| Compound | Symmetry | Theory | K0 [GPa] |
|---|---|---|---|
| Pd2PtHg5Te | P-4m2 | r²SCAN+rVV10 | 94 |
| Ir3Mg2Si | R-3m, #166 | r2SCAN meta-GGA | 192 |
| Co5Sb4 | I4/m | SevenNet-l3i5 (machine-learned potential) | 87 |
| Cs2Li2SiO4 | P-1 | r2SCAN meta-GGA | 44 |
| Fe4YGe2 | Pnnm, #58 | r2SCAN meta-GGA | 119 |
| Bi3Ga2In | I-4m2, #119 | DFT (PBEsol) | 40 |
| CuNiBa2 | R3m, #160 | r²SCAN+rVV10 | 18 |
| AlGaSrS4 | P4/nbm, #125 | PET-OMat-S (machine-learned potential) | 34 |